Calculated properties

RbPu3F10 (Fm-3m) / DFT (r2SCAN) / saturation magnetization 0.52 T
monoclinic LaGaSn (Cc, monoclinic) / DFT (r2SCAN) / ρλ along the worst axis 249 ×10⁻¹⁶ Ω m²
TaPt3Se8 (C2/m), at 6 GPa / rVV10 / cell volume per atom 20.6 A^3/atom
HgCd3Te4 (P-43m), electrons / HSE06 + spin-orbit coupling / S at carrier concentration 1e+18 cm⁻³ and T = 600 K -258 uV/K / S at carrier concentration 1e+19 cm⁻³ and T = 600 K -103 uV/K